Simulation summary

formula & space group & case & functional & remark & result \\
\hline
Ta₇V & No. 166 & - & SevenNet-l3i5 (machine-learned potential) & - & heat of formation 0.04 eV/atom \\
half-Heusler TaRuSb & - & Te_{Sb} & DFT-HSE06 & further charges may be stable & (+/0) charge transition level above the VBM 1.29 eV; (+/0) charge transition level below the CBM 0.00 eV \\
Pt₅Sn & No. 12 & - & DFT-r2SCAN & - & average volume per atom 16.0 Å^3/atom \\
ZnIn₃AsSe₄ & No. 1 & - & r2SCAN+rVV10 & - & closest Zn–As contact distance 2.45 Å; closest Zn–Se contact distance 2.46 Å; closest In–As contact distance 2.60 Å; closest In–Se contact distance 2.60 Å \\